At the r²SCAN+rVV10 level, MoSeS (P-6m2) shows a ΔHf of -0.86 eV atom⁻¹.
At the r²SCAN+rVV10 level, CsScS2 (#166) shows a B/G ratio of 1.61, a P-wave velocity VP of 4.96 km/s, a shear sound velocity of 2.89 km/s, an average sound velocity of 3.21 km/s, a θ_Debye of 325 K and an amorphous limit of the lattice thermal conductivity of 0.69 W/(m·K).
According to r²SCAN+U, the (0 1 0) surface of marokite (CaMn2O4) (terminated by half a plane of O over O, from the bulk band edges) has a surface ionization potential of 6.04 eV.
According to r2SCAN meta-GGA, Hf2NbFe (#123) has a slope of ln(magnetic moment) vs. ln(volume) of 2.81 and a hydrostatic bulk modulus of 138 GPa.